First-principles data

## Cu2HgSiSe2S2 (C2, monoclinic)
r²SCAN results
remark: signs depend on the cell's orientation
d34 coefficient: -5.1 pC/N
d36 coefficient: -11.1 pC/N

## huntite-type NdFe3(BO3)4
r2SCAN+U and HSE06 results
remark: signs depend on the cell's orientation
d11 coefficient: 11.6 pC/N
d14 coefficient: -19.7 pC/N

## NH4NaMnP2O7·3H2O (Cc, monoclinic)
r2SCAN+U and HSE06 results
remark: signs depend on the cell's orientation
d31 coefficient: -0.4 pC/N
d32 coefficient: -2.9 pC/N
d33 coefficient: -3.4 pC/N
d35 coefficient: -1.1 pC/N

## SrCaAl4O8 (Imm2)
r²SCAN results
remark: signs depend on the cell's orientation
d15 coefficient: -2.0 pC/N
d24 coefficient: -2.5 pC/N
d31 coefficient: 0.7 pC/N
d32 coefficient: 5.3 pC/N
d33 coefficient: -11.0 pC/N

## V3Si2O8 (Pc, monoclinic)
r2SCAN+U and HSE06 results
remark: signs depend on the cell's orientation
d31 coefficient: 1.1 pC/N
d32 coefficient: -0.3 pC/N
d33 coefficient: -0.7 pC/N
d35 coefficient: 2.1 pC/N

## HfNb(PO4)3 (R3c)
r²SCAN results
remark: signs depend on the cell's orientation
d15 coefficient: -0.1 pC/N
d22 coefficient: 0.6 pC/N
d31 coefficient: 0.9 pC/N
d33 coefficient: -2.6 pC/N

## cinnabar-type HgO
r2SCAN+rVV10 and r2SCAN results
remark: signs depend on the cell's orientation
d11 coefficient: -0.3 pC/N
d14 coefficient: -0.9 pC/N

## KNiIO6 (P312, trigonal)
r²SCAN results
remark: signs depend on the cell's orientation
d14 coefficient: -4.0 pC/N
d22 coefficient: -2.3 pC/N

## CrTaO4 (I41md, tetragonal)
r2SCAN+U and HSE06 results
remark: signs depend on the cell's orientation
d15 coefficient: -4.0 pC/N
d31 coefficient: 0.7 pC/N
d33 coefficient: -1.3 pC/N

## BaLaCuO4 (I4mm, tetragonal)
r2SCAN and HSE06 results
remark: signs depend on the cell's orientation
d15 coefficient: 7.4 pC/N
d31 coefficient: -5.1 pC/N
d33 coefficient: 18.7 pC/N

## stannite-type Cu2CoSnS4
r2SCAN and PBEsol+U results
remark: signs depend on the cell's orientation
d14 coefficient: -1.1 pC/N
d36 coefficient: 0.3 pC/N

## berlinite (AlPO4) (P3121, trigonal)
r²SCAN results
remark: signs depend on the cell's orientation
d11 coefficient: 3.1 pC/N
d14 coefficient: -1.1 pC/N
experimental value: piezoelectric coefficient d14 = 1.5 pC/N (single crystal, sign given as ±)

## Sr6Y2Al4O15 (C2, monoclinic)
r²SCAN results
remark: signs depend on the cell's orientation
d34 coefficient: 1.4 pC/N
d36 coefficient: 1.7 pC/N

## La3CuO6 (Cmc21, orthorhombic)
r2SCAN and HSE06 results
remark: signs depend on the cell's orientation
d15 coefficient: 2.1 pC/N
d24 coefficient: 1.4 pC/N
d31 coefficient: -0.7 pC/N
d32 coefficient: -2.5 pC/N
d33 coefficient: 0.6 pC/N